At the DFT-HSE06 level, a (110)-oriented VSbO4 surface [I4_1md, #109] (terminated by 2 O over VSb, from the bulk band edges) shows a surface electron affinity of 5.7 eV.
At the DFT-HSE06 level, a (11-20)-oriented Ge4Te3Se surface [R3m, #160] (terminated by half a layer of Te over Ge, from the bulk band edges) shows a surface electron affinity of 4.1 eV.
At the r²SCAN+U level, the (21-30) surface of RbNiCl3 [P63/mmc] (ending in Cl over Cl, Rb and Cl, from the bulk band edges) shows a surface electron affinity of 3.7 eV.
According to DFT-HSE06, a (10-10)-oriented Y6MnSi2S14 surface [P3, #143] (terminated by half a layer of Mn over S, from the bulk band edges) has a surface electron affinity of 2.9 eV.
According to DFT-HSE06, a (101)-oriented Li2La2Ti3O10 surface [I4/mmm, #139] (terminated by O over La, from the bulk band edges) has a surface electron affinity of 2.1 eV.
According to DFT-r2SCAN, a (100)-oriented RbNaO surface [P4/nmm, #129] (terminated by half a layer of RbNaO over RbNaO, from the bulk band edges) has a surface electron affinity of -0.6 eV.
According to DFT-r2SCAN, a (0001)-oriented SrGeWO6 surface [P312, #149] (terminated by half a layer of Sr over 3 O, from the bulk band edges) has a surface electron affinity of 1.8 eV.
At the DFT-HSE06 level, a (10-1)-oriented Ca6Se5S surface [C2/m, #12] (terminated by Ca6Se5S over Ca6Se5S, from the bulk band edges) shows a surface electron affinity of 2.2 eV.